DFT results

Sc₆P₂As₃Sb (#12) was studied in PBEsol, where its cell volume V equals 479.2 Å³ and its number of atoms in the cell equals 24.